crystal, space group, system, theory, result
triclinic ZnSbO3F, "P-1, no. 2", (010) surface plane, band alignment in G0W0 (on r2SCAN's bands), surface ionisation energy by G0W0 9.45 eV; surface electron affinity by G0W0 at the most stable face 5.56 eV
monoclinic CaHg2Cd2O4(OH)Cl, "C2/m, no. 12", (001) surface plane, band alignment in G0W0 (on r2SCAN's bands), surface ionisation energy by G0W0 9.94 eV; surface electron affinity by G0W0 at the most stable face 7.19 eV
orthorhombic AlSiP3, "Pnma, no. 62", (001) surface plane, band alignment in G0W0 (on r2SCAN's bands), surface ionisation energy by G0W0 5.76 eV; surface electron affinity by G0W0 4.81 eV